Calculated properties

tetragonal Al2CuLaSi (I4mm, #107) / r²SCAN / DOS at the Fermi level 0.28 per eV per atom
CdSe (Pmmn), (100) surface, 4.3 Å film / r²SCAN / surface energy γ 0.3 J m-2
ScTe4 (P4/mcc), (100) surface, 12.6 Å film / r²SCAN+SOC / E_vac − E_CBM 4.6 eV
rhombohedral Rh3Tl2NaF12 (R-3m, #166) / HSE06 / computed electronic band gap 3.2 eV
tetragonal SnZn3Sr2Ge4 (P-4m2, #115) / r²SCAN / real part of the dielectric function at 633 nm 3.6 / imaginary permittivity ε″ at 633 nm 21
monoclinic Mg3BeSeTe3 (Cm, #8) / vdW-DF3-opt1 / CBM effective mass 0.23 m_0
cubic americium nitride (AmN) (Fm-3m, #225) / r²SCAN / ΔE_f -1.3 eV/atom
amorphous silicon-carbon-nitrogen-hydrogen (25 at.% Si, 42 at.% C, 28 at.% N and 5 at.% H, ρ = 2.903 g/cm³) / r²SCAN+rVV10 (remark: a learned potential made the glass; the alloy has partly unmixed) / scalar pressure P 4.3 GPa